When amorphous Si56La30Mg8K6 oxide is calculated with r2SCAN+rVV10 (remark: a learned potential made the glass), the optical relative permittivity ε_opt is 2.89 and the ε(0) is 10.9.

We ran r2SCAN+rVV10 on amorphous Si oxynitride with 95% N (remark: a learned potential made the glass) and found that its optical relative permittivity ε_opt is 4.10 and its ε(0) is 8.48.

We ran r2SCAN+rVV10 on amorphous silicon aluminum oxynitride (Si0.72Al0.28O0.989N0.581) (remark: a learned potential made the glass) and found that its optical relative permittivity ε_opt is 2.98 and its ε(0) is 6.73.

When amorphous Al0.32Zn0.25P0.23B0.2O1.6 is calculated with r2SCAN+rVV10 (remark: a learned potential made the glass), the optical relative permittivity ε_opt is 2.59 and the ε(0) is 6.63.

When amorphous Ga0.39Sn0.34Zn0.27O1.53 is calculated with r2SCAN+rVV10 (remark: a learned potential made the glass), the optical relative permittivity ε_opt is 4.07 and the ε(0) is 14.1.

When amorphous InZnOx (In:Zn = 90:10) is calculated with r2SCAN+rVV10 (remark: a learned potential made the glass), the optical relative permittivity ε_opt is 4.49 and the ε(0) is 16.9.

When amorphous S0.83Te0.09Ge0.08 is calculated with r2SCAN+rVV10 (remark: a learned potential made the glass), the optical relative permittivity ε_opt is 5.62 and the ε(0) is 7.59.

When amorphous S0.82Ge0.18 is calculated with r2SCAN+rVV10 (remark: a learned potential made the glass), the optical relative permittivity ε_opt is 4.46 and the ε(0) is 5.47.

When amorphous Al0.6Ta0.4O1.9 is calculated with r2SCAN+rVV10 (remark: a learned potential made the glass), the optical relative permittivity ε_opt is 3.41 and the ε(0) is 11.6.

When amorphous Na2O-B2O3 (molar ratio 50:50) is calculated with r2SCAN+rVV10 (remark: a learned potential made the glass), the optical relative permittivity ε_opt is 2.21 and the ε(0) is 6.36.

When glassy HfSiAlOx (Hf:Si:Al = 53:24:23) is calculated with r2SCAN+rVV10 (remark: a learned potential made the glass), the optical relative permittivity ε_opt is 3.47 and the ε(0) is 12.1.

When amorphous Se0.91Si0.09 is calculated with r2SCAN+rVV10 (remark: a learned potential made the glass), the optical relative permittivity ε_opt is 6.80 and the ε(0) is 8.29.

When amorphous B0.54Si0.46O1.73 is calculated with r2SCAN+rVV10 (remark: a learned potential made the glass), the optical relative permittivity ε_opt is 2.10 and the ε(0) is 3.46.

We ran r2SCAN+rVV10 on amorphous Hf65Mg18Al17 oxide (remark: a learned potential made the glass) and found that its optical relative permittivity ε_opt is 3.96 and its ε(0) is 16.4.

When amorphous Al53Si29B18 oxide is calculated with r2SCAN+rVV10 (remark: a learned potential made the glass), the optical relative permittivity ε_opt is 2.45 and the ε(0) is 5.66.

We ran r2SCAN+rVV10 on amorphous B0.55Si0.24Y0.21O1.62 (remark: a learned potential made the glass) and found that its optical relative permittivity ε_opt is 2.65 and its ε(0) is 6.80.